First-principles data

When MgZnSe2 in Pnma is calculated with r2SCAN+rVV10 (remark: elastically unstable), the C44 is 7.3 GPa, the C55 is -1.1 GPa and the C66 is 13.5 GPa. When NiInSn in I4/mmm is calculated with hybrid DFT (HSE06), the formation energy per atom is -0.18 eV per atom. When Ba2MgS3 in Pnma (T/K = 600) is calculated with r2SCAN+rVV10, the 50% quantile of the κ_L-weighted phonon frequency distribution is 40 1/cm and the 90% quantile of the κ_L-weighted phonon frequency distribution is 141 1/cm. We ran r2SCAN+U+rVV10 on CdI2-type VI2 in P-3m1 (at 600 K) and found that its κ_L ∥ a (within one 100 nm grain) is 4.1 W/(m K), its b-axis lattice thermal conductivity of a single 100 nm grain is 4.1 W/(m K) and its intragrain lattice thermal conductivity along c for a grain size of 100 nm is 0.35 W/(m K). We ran DFT (r2SCAN) on CsNa2Li4B7O14 in P-1 and found that its C24 is -13.8 GPa, its C25 is -4.3 GPa, its C26 is -1.5 GPa, its C34 is 1.3 GPa, its C35 is 5.3 GPa and its C36 is -5.2 GPa. When glassy AsSe (atomic ratio As:Se = 41:59) is calculated with r2SCAN+rVV10 (remark: a learned potential made the glass; this method failed its lab check; its conductivities tend to be low), the 100 K thermal conductivity by the Allen-Feldman (AF) method is 0.140 W/(m K), the 150 K thermal conductivity by the Allen-Feldman (AF) method is 0.150 W/(m K), the 200 K thermal conductivity by the Allen-Feldman (AF) method is 0.154 W/(m K), the 250 K thermal conductivity by the Allen-Feldman (AF) method is 0.156 W/(m K), the 400 K thermal conductivity by the Allen-Feldman (AF) method is 0.159 W/(m K) and the 500 K thermal conductivity by the Allen-Feldman (AF) method is 0.160 W/(m K). We ran DFT (r2SCAN) on NiVTe2 in Pmna and found that its bulk modulus K is 26 GPa. When p-type transport in BaNiO3-type BaTiSe3 is calculated with r2SCAN + SOC (remark: The undoped crystal's own electrons and holes change the coefficient by 10 μV/K or more up to 10²¹ per cm³ at 300 K, up to 10²¹ at 600 K and up to 10²¹ at 900 K, and the second set's often at heavier doping and lower temperature too. Those values, of which some even have their sign reversed, hang on the overlap, and on giving electrons and holes the same relaxation time. r2SCAN can close a real gap. HSE06 gives these bands no gap), the thermoelectric power at 600 K and a carrier density of 1e+18 cm⁻³ is -13 μV/K, the thermoelectric power at 600 K and a carrier density of 1e+19 cm⁻³ is -13 μV/K, the thermoelectric power at 600 K and a carrier density of 1e+20 cm⁻³ is -7 μV/K and the thermoelectric power at 600 K and a carrier density of 1e+21 cm⁻³ is 68 μV/K.